Computed values

| Compound | Space group | Theory | Remark | Isotropically averaged linear thermal expansion coefficient (TEC) at 300 K [ppm/°C] | Linear expansion coefficient α∥c at 300 K [ppm/°C] |
|---|---|---|---|---|---|
| CuCNTe | R3m | GGA-PBEsol | doubtful: two programs disagree under PBEsol | 7.154 | -6.356 |